Calculated properties

Compound & Space group & Functional & Result \\
\hline
MgBe2As2 & P-3m1 & r2SCANh & cell volume 79.10 Å³; number of formula units Z 1 \\
CuIn7Ga8Sb16 & I-42m & r2SCAN+rVV10 & cell volume (Z = 2) 1967 Å³ \\
ordered GaAs0.75P0.25 & P-43m & CHGNet 0.3.0 (machine-learned potential) & cell volume 183.1 Å³; number of atoms in the cell 8 \\
CaIr2Zn3 & Cmcm & DFT (r2SCAN) & cell volume 425.5 Å³; number of atoms in the cell 24 \\
LaLuS2 & P4/mmm & DFT-PBEsol & cell volume (4 atoms) 87.30 Å³ \\
Na2Mg(SO4)2·16H2O & P-1 & r2SCAN+rVV10 & cell volume 544.7 Å³; number of atoms in the cell 61 \\
Ta8Cd & I4/mmm & DFT-PBEsol & cell volume (18 atoms) 321.6 Å³ \\
Pb4PtS2Se3 & R3m & PET-OMat-S (machine-learned potential) & cell volume (hexagonal axes, Z = 3) 775.2 Å³; volume per atom 25.84 Å³ \\
A15 Nb3Al & Pm-3n & DFT (r2SCAN) & cell volume (8 atoms) 139.4 Å³ \\
layered LiNbO2 & - & MACE-MPA-0 (machine-learned potential) & cell volume (8 atoms) 81.24 Å³ \\
LaAuIn & P-62m & DFT (r2SCAN) & cell volume 228.9 Å³; number of formula units Z 3 \\
CaLaAsSe & R3m & DFT-PBEsol & cell volume (hexagonal axes, 12 atoms) 327.4 Å³; volume per atom 27.28 Å³ \\
ScTiInC & P-6m2 & DFT-PBE & cell volume (Z = 2) 133.8 Å³ \\
Er2CuCl7 & C2 & vdW-DF3-opt2 & cell volume (20 atoms) 563.2 Å³ \\
Sc4NiAu3Pb4 & P-43m & DFT (r2SCAN) & cell volume 273.4 Å³; number of formula units Z 1 \\
orthorhombic tridymite (SiO2) & C2221 & non-SCC DFTB (tight binding) & cell volume 333.8 Å³; number of atoms in the cell 24 \\